formula & symmetry & system & functional & remark & magnetization M [μ_B/atom] \\
\hline
monoclinic Sn$_2$NiTi$_8$ & Cm & - & DFT-r2SCAN & - & 0.03 \\
K4Fe2O5 & P21/c & - & r²SCAN+U & - & 0.00 \\
triclinic Mn$_{24}$ClF$_{47}$ & P1 & - & r²SCAN+U & - & 0.00 \\
CrFe5Ni6 & C2/m & (100) surface, 18.2 Å film & BEEF-vdW & doubtful & 1.11 \\
orthorhombic AlScSiO$_5$ & Pna2$_1$ & - & DFT-r2SCAN & - & 0.00 \\
orthorhombic AlFe$_2$Hf$_2$ & Cmmm & - & DFT-r2SCAN & - & 0.65 \\
orthorhombic CoC$_4$N$_2$H$_4$Br$_2$ & Cmmm & - & rVV10 & - & 0.08 \\
PaNpVO6 & P-31c & - & r²SCAN+U & - & 0.56 \\